DFT results

Ni2FeSe6 [C2/m] | r2SCAN+rVV10 | monolayer thickness between outermost atomic centers: 2.68 Å | center-to-center distance between adjacent layers in the bulk: 5.13 Å | nearest atom-pair distance across the interlayer gap: 3.26 Å